Formula & Symmetry & Case & Theory & Remark & Result \\
\hline
rhombohedral Ga1 In1 O4 Zn1 & No. 160 & Re replacing Ga (Re$_{Ga}$), 1 in 4 & optB88-vdW & - & net spin moment of the cell 3.906 μB \\
Y3CoAlS7 & P63 & neutral Al-on-Y antisite, 24-atom cell & HLE17 & - & net spin moment of the cell 1.997 μB; largest spin moment on one atom 1.351 μB \\
cubic Cs2 I6 Li1 Y1 & No. 225 & neutral Li monovacancy (V$_{Li}$), 40-atom cell & r²SCAN & doubtful: the moment doesn't fit the electron count, so bands are partly filled on this k-mesh & net spin moment of the cell 0.522 μB; largest spin moment on one atom 0.040 μB \\
InAl2B3N6 & Cm & neutral Al vacancy (4-fold site), 36-atom cell & GGA-PBEsol & doubtful: the moment doesn't fit the electron count, so bands are partly filled on this k-mesh & net spin moment of the cell 1.754 μB; largest spin moment on one atom 0.284 μB \\
Cr1 P1 S3 Te1 & - & Zn replacing Cr (Zn$_{Cr}$) in a sheet, 1 in 6 & r²SCAN & - & net spin moment of the cell 14 μB; largest spin moment on one atom 3.014 μB \\
Sr2H2BrI & P4mm & Te substituting for Br, 1 in 4 & GGA-PBEsol & - & net spin moment of the cell 0.926 μB; largest spin moment on one atom 0.435 μB \\
monoclinic Al3 N2 O6 Sc3 & No. 12 & neutral N monovacancy (V$_{N}$), 28-atom cell & r²SCAN & - & net spin moment of the cell 1 μB; largest spin moment on one atom 0.182 μB \\
tetragonal Cu2 Mg1 Sn1 Te4 & No. 121 & Nb replacing Sn (Nb$_{Sn}$), 1 in 4 & r²SCAN & - & net spin moment of the cell 1 μB; largest spin moment on one atom 0.886 μB \\
orthorhombic Cd1 K2 Sn1 & No. 63 & Bi replacing Sn (Bi$_{Sn}$), 1 in 8 & r2SCAN+D3(BJ) & doubtful & net spin moment of the cell 0.227 μB; largest spin moment on one atom 0.013 μB \\
tetragonal Au1 Ga1 Se2 & No. 84 & I replacing Se (I$_{Se}$), 1 in 16 & MS0 & - & net spin moment of the cell 1 μB; largest spin moment on one atom 0.155 μB \\
beta-Al$_2$TiO$_5$ & - & Li replacing Al (Li$_{Al}$), 1 in 12 & r2SCAN+rVV10 & doubtful: the moment doesn't fit the electron count, so bands are partly filled on this k-mesh & net spin moment of the cell 1.897 μB; largest spin moment on one atom 0.611 μB \\
orthorhombic Ac2 Fe1 N3 & No. 71 & Ti replacing Fe (Ti$_{Fe}$), 1 in 6 & r²SCAN & doubtful: the moment doesn't fit the electron count, so bands are partly filled on this k-mesh & net spin moment of the cell 2.445 μB; largest spin moment on one atom 2.607 μB \\
tetragonal Cs1 F4 Mg1 Tl1 & No. 107 & neutral F monovacancy (V$_{F}$) (2-fold site), 35-atom cell & vdW-DF2 & - & net spin moment of the cell 0.998 μB; largest spin moment on one atom 0.054 μB \\
wurtzite BeO & P63mc & P substituting for O, 1 in 36 & GGA-PBEsol & - & net spin moment of the cell 1 μB; largest spin moment on one atom 0.287 μB \\
tetragonal C4 La1 N8 Rb1 Si1 & No. 82 & neutral N monovacancy (V$_{N}$) (3-fold site), 30-atom cell & r2SCAN+rVV10 & - & net spin moment of the cell 1 μB; largest spin moment on one atom 0.180 μB \\
zinc-blende ZnS & F-43m & Re substituting for Zn, 25% Re & r²SCAN & doubtful: the moment doesn't fit the electron count, so bands are partly filled on this k-mesh & net spin moment of the cell 0.800 μB; largest spin moment on one atom 0.489 μB \\